Calculated properties

1. Ag3AsSe4 (Pmn2_1): r2SCAN+rVV10 magnetic moment per atom 0.00 μB per atom
2. Mn3O2F4 (Pmn2_1): r2SCAN+U magnetic moment per atom 1.44 μB per atom
3. K2Cu2MnBr6 (C2/m): r2SCAN+U+rVV10 magnetic moment per atom 0.00 μB per atom
4. Mg2HgS3 (Cmc2_1): HSE magnetic moment per atom 0.00 μB per atom
5. Na2SrUBr8 (P2/m): r2SCAN+U magnetic moment per atom 0.17 μB per atom
6. Ba2MnZn2As2O2 (I4/mmm), -0.5% biaxial strain in the (001) plane: r2SCAN+rVV10 magnetic moment per atom 0.54 μB per atom
7. LiGe2SbTe4 (R3m): r2SCAN+rVV10 magnetic moment per atom 0.00 μB per atom
8. Mo2N (I41/amd): r2SCAN+D3 magnetic moment per atom 0.00 μB per atom
9. NaTl3Os2O9 (Cmcm): r²SCAN magnetic moment per atom 0.00 μB per atom
10. Mn4RuGe (Cmmm): r²SCAN magnetic moment per atom 0.00 μB per atom
11. Na2CuHgBr6 (P1): r2SCAN+rVV10 magnetic moment per atom 0.00 μB per atom
12. NiAl2GeO6 (R3): r²SCAN (remark: the magnetic order is undecided) magnetic moment per atom 0.20 μB per atom
13. Y3FeSi3 (C2/m): r²SCAN magnetic moment per atom 0.00 μB per atom
14. CePu2Br6 (C2/m): r2SCAN+rVV10 magnetic moment per atom 1.56 μB per atom
15. Ba2Zn2Sb2O (P6_3/mmc): r2SCAN+rVV10 magnetic moment per atom 0.00 μB per atom
16. TiVO4 (P2_1/m), (010)-oriented surface, 7.3-Å-thick slab: GGA-PBEsol magnetic moment per atom 0.17 μB per atom
17. Mo8ClF47 (I4mm): HSE06+D3 magnetic moment per atom 0.00 μB per atom
18. DyNiPtO4 (P2): r2SCAN+U (remark: 4f moments left out) magnetic moment per atom 0.43 μB per atom
19. Mo2MnFe5B2 (P4/mbm): r²SCAN magnetic moment per atom 0.00 μB per atom
20. calcite-type iron borate: r2SCAN+U magnetic moment per atom 0.00 μB per atom
21. TiIr (Cmcm): r²SCAN magnetic moment per atom 0.00 μB per atom
22. ordered VS1.25Te0.75 (P3m1): rVV10 magnetic moment per atom 0.32 μB per atom
23. Ca2ZnN2 (I4/mmm): r²SCAN magnetic moment per atom 0.00 μB per atom
24. NbV3Se8 (P-6m2): r2SCAN+rVV10 (remark: the magnetic order is undecided) magnetic moment per atom 0.16 μB per atom